{"formula": "Zr₂Se (zirconium selenide)", "sg": "Cmcm", "xc": "DFT (PBEsol)", "unit cell volume [Å³]": 253.7, "number of atoms in the cell": 12}
{"formula": "Sc-Zr-Cu compound Sc₄ZrCu₅", "sg": "P4/mmm", "xc": "MACE-MPA-0 (machine-learned potential)", "unit cell volume [Å³]": 173.6, "number of formula units Z": 1}
{"formula": "PaP₂ (protactinium phosphide)", "sg": "P4/nmm", "xc": "r2SCAN meta-GGA", "unit cell volume (Z = 2) [Å³]": 117.4}
{"formula": "Sc-Pd-Ga compound ScPd₂Ga", "sg": "P6₃/mmc", "xc": "DFT (PBEsol)", "unit cell volume [Å³]": 133.1, "number of atoms in the cell": 8, "volume per atom [Å³]": 16.64}